At the r²SCAN+D3(BJ) level, ZnSnO2 (space group Imma) shows a unit cell volume of 264.7 Å³ and a number of formula units Z of 4.
According to r²SCAN+SOC, Au2SiSe3 (space group Imm2) has a unit cell volume of 291.5 Å³ and a number of formula units Z of 2.
At the revPBE level, SrYCo4C4 (space group F222) shows a volume of the unit cell (40 atoms) of 475.2 Å³.
At the MS-PBEl level, cubic Au₂Sr (space group Fd-3m, No. 227) shows a unit-cell volume (Z = 8) of 546.1 Å³ and a volume per atom of 22.76 Å³.
According to PBE0, hexagonal Mo₃O₈Zn₂ (space group P6₃mc, No. 186) has a volume of the unit cell of 284.4 Å³ and a number of formula units Z of 2.
At the r2SCAN level, tetragonal Al₂Ba₂CsF₁₁ (space group I4/mmm, No. 139) shows a volume of the conventional unit cell of 520.6 Å³, a number of formula units Z of 2 and a volume per atom of 16.27 Å³.
At the OFR2 level, cubic AgNi₇ (space group Fm-3m, No. 225) shows a volume of the conventional unit cell of 358.1 Å³, a number of formula units Z of 4 and a volume per atom of 11.19 Å³.
According to r²SCAN+U, FeTaO4 (space group I41md) has a cell volume V of 267.4 Å³ and a number of atoms in the cell of 24.
At the SevenNet-0 (machine-learned potential) level, hexagonal C₂CuGaZr₄ (space group P-6m2, No. 187) shows a volume of the unit cell of 135.0 Å³ and a number of formula units Z of 1.
According to HSE06, NaGaSnP2 (space group P63mc) has a conventional cell volume (10 atoms) of 230.6 Å³.
According to r²SCAN+rVV10, rhombohedral Ge₂O₁₂SSe₃ (space group R-3, No. 148) has a unit cell volume (hexagonal axes) of 1367 Å³, a number of atoms in the cell of 108 and a volume per atom of 12.66 Å³.
According to r2SCAN, rhombohedral CsMgN₃O₆ (space group R3, No. 146) has a volume of the conventional unit cell (hexagonal axes) of 448.1 Å³ and a number of atoms in the cell of 33.
At the r2SCAN level, rhombohedral C₂Mn₂Nb (space group R-3m, No. 166) shows a unit cell volume (hexagonal axes, 15 atoms) of 163.4 Å³.
At the PBEsol level, trigonal Al₂GeLa₂Pb₃ (space group P3m1, No. 156) shows a unit cell volume of 220.0 Å³ and a number of formula units Z of 1.
At the PBEsol level, Zr4PdPt (space group P4/mmm) shows a unit cell volume (6 atoms) of 116.4 Å³.
At the SevenNet-l3i5 (machine-learned potential) level, tetragonal Co₄Ti₃V (space group P4/mmm, No. 123) (remark: doubtful: it relaxed to a cell whose proportions differ from the given one's by over 8%) shows a cell volume V of 103.3 Å³ and a number of atoms in the cell of 8.
According to N12, hcp Ru (space group P6₃/mmc, No. 194) has a unit cell volume (2 atoms) of 26.80 Å³ and a volume per atom of 13.40 Å³.
At the GFN1-xTB (tight binding) level, 4H-Ag shows a unit-cell volume of 75.64 Å³ and a number of atoms in the cell of 4.
At the PBE level, rhombohedral Ge₅SiSn₂ (space group R3m, No. 160) shows a unit cell volume (hexagonal axes) of 634.7 Å³, a number of formula units Z of 3 and a volume per atom of 26.45 Å³.
According to revTPSS, tetragonal CaO₄W (space group I4₁/a, No. 88) has a unit cell volume (24 atoms) of 313.4 Å³.
According to r2SCAN, cubic Ir₃O₁₁Th₃ (space group Pn-3, No. 201) has a volume of the unit cell (68 atoms) of 818.0 Å³.
At the r2SCAN level, cubic Ge₂Rh (space group Fm-3m, No. 225) shows a cell volume V of 203.9 Å³ and a number of atoms in the cell of 12.
According to r2SCAN, monoclinic Li₇O₂ (space group P2₁/m, No. 11) has a conventional cell volume (18 atoms) of 242.5 Å³.
At the LAK level, trigonal Ba₃Bi₂S₈ (space group P-3m1, No. 164) shows a volume of the unit cell (Z = 1) of 404.8 Å³ and a volume per atom of 31.14 Å³.
According to vdW-DF-C09, monoclinic AlBSb₂ (space group C2/m, No. 12) has a volume of the conventional unit cell of 723.0 Å³ and a number of formula units Z of 8.
According to PBE0-1/3, rhombohedral GaIn₄P₂Sb₃ (space group R3m, No. 160) has a volume of the unit cell (hexagonal axes) of 884.8 Å³, a number of atoms in the cell of 30 and a volume per atom of 29.49 Å³.
According to HSE06, monoclinic AsCd₂Ge₂P₃ (space group C2, No. 5) has a cell volume of 370.1 Å³ and a number of atoms in the cell of 16.
At the r²SCAN+U level, cubic Co₃Cu₃O₁₂Te₂ (space group I2₁3, No. 199) shows a unit-cell volume (80 atoms) of 881.6 Å³.
At the r2SCAN level, hexagonal CuHf₅Sb₃ (space group P6₃/mcm, No. 193) shows a unit cell volume (Z = 2) of 360.9 Å³.
According to PBEsol, tetragonal Ge₂W (space group I4/mmm, No. 139) has a unit cell volume (6 atoms) of 89.30 Å³ and a volume per atom of 14.88 Å³.
According to r²SCAN+rVV10, cubic MoTa₂Ti (space group Fm-3m, No. 225) has a unit cell volume of 269.9 Å³, a number of atoms in the cell of 16 and a volume per atom of 16.87 Å³.
At the PBEsol level, SnSi3Te8 (space group C2) shows a cell volume V (24 atoms) of 807.0 Å³.